| Formula | Space group | Functional | Result |
|---|---|---|---|
| Zn(NH3)CO3 | Pna21 | r²SCAN+rVV10 and r²SCAN | elastic tensor component C44 17.2 GPa; elastic tensor component C55 12.3 GPa; elastic tensor component C66 6.0 GPa |
| La3Y2Ag3 | Immm | r²SCAN | elastic tensor component C44 12.2 GPa; elastic tensor component C55 24.3 GPa; elastic tensor component C66 27.6 GPa |
| MgSn2Sb2 | Cmc21 | r²SCAN+rVV10 | elastic tensor component C44 7.6 GPa; elastic tensor component C55 21.6 GPa; elastic tensor component C66 26.5 GPa |
| VCr3Al | Cm | r²SCAN | elastic tensor component C11 249 GPa; elastic tensor component C12 47.5 GPa; elastic tensor component C13 54.3 GPa; elastic tensor component C22 244 GPa; elastic tensor component C23 52.2 GPa; elastic tensor component C33 229 GPa |
| Zr4Sr3BaO12 | Pm, monoclinic | r²SCAN | elastic tensor component C11 271 GPa; elastic tensor component C12 105 GPa; elastic tensor component C13 107 GPa; elastic tensor component C22 277 GPa; elastic tensor component C23 90.2 GPa; elastic tensor component C33 272 GPa |
| SnPdScLi | F-43m, cubic | r²SCAN | elastic tensor component C11 140 GPa; elastic tensor component C12 79.5 GPa; elastic tensor component C44 83.7 GPa |
| MgZrNi2Sb2 | I-42d | r²SCAN | elastic tensor component C11 215 GPa; elastic tensor component C12 64.0 GPa; elastic tensor component C13 61.1 GPa; elastic tensor component C33 211 GPa; elastic tensor component C44 69.2 GPa; elastic tensor component C66 65.7 GPa |
| La4PSe2S | P2/m, monoclinic | r²SCAN+rVV10 | elastic tensor component C11 131 GPa; elastic tensor component C12 41.7 GPa; elastic tensor component C13 59.8 GPa; elastic tensor component C22 134 GPa; elastic tensor component C23 61.1 GPa; elastic tensor component C33 113 GPa |